DFT results

TiWMn2 (Fm-3m, no. 225)
functional: r2SCAN meta-GGA
cell volume V (16 atoms): 208.3 Å³
volume per atom: 13.02 Å³

TiSiO4 (F-43m, no. 216)
functional: BLYP
cell volume V: 514.9 Å³
number of formula units Z: 4

HoTe2 (Pnnm, no. 58)
functional: r2SCAN meta-GGA
cell volume V: 418.1 Å³
number of formula units Z: 4

MoSiO5 (P4/n, no. 85)
functional: r2SCAN meta-GGA
cell volume V (14 atoms): 171.2 Å³
volume per atom: 12.23 Å³

NiPdO3 (R-3, no. 148)
functional: r2SCAN meta-GGA
cell volume V (hexagonal axes, 30 atoms): 305.7 Å³

Sr19In2Sn19O40 (P1, no. 1)
functional: HSE06+D3
cell volume V: 1514 Å³
number of atoms in the cell: 80
volume per atom: 18.92 Å³

InGaAl3Sb5 (Imm2, no. 44)
functional: BEEF-vdW
cell volume V: 636.4 Å³
number of atoms in the cell: 20

BaSrSnTiO6 (F-43m, no. 216)
functional: SevenNet-0+D3(BJ) (machine-learned potential)
cell volume V (40 atoms): 529.4 Å³

MgCu2-type SrAl2
functional: DFT (PBE)
cell volume V: 570.8 Å³
number of formula units Z: 8

ZrNb2C (Cmmm)
functional: r2SCAN+SOC
cell volume V (8 atoms): 131.0 Å³
volume per atom: 16.37 Å³

Pd3Nb2S8 (P-3m1, no. 164)
functional: SCAN+rVV10
cell volume V (Z = 1): 311.6 Å³

ScInHfS5 (P63mc)
functional: r2SCAN+rVV10
cell volume V (16 atoms): 370.2 Å³

layered perovskite Sr2VO4
functional: r2SCAN meta-GGA
cell volume V (14 atoms): 183.8 Å³

Mg6Zn4CdSi (Cmmm)
functional: HSE06 hybrid DFT
cell volume V: 447.9 Å³
number of atoms in the cell: 24

CsInTe (Pnma, no. 62)
functional: r2SCAN+rVV10
cell volume V: 500.8 Å³
number of atoms in the cell: 12

ZrTi2WN2 (Amm2, no. 38)
functional: PET-OMAD-S (machine-learned potential)
cell volume V: 154.0 Å³
number of formula units Z: 2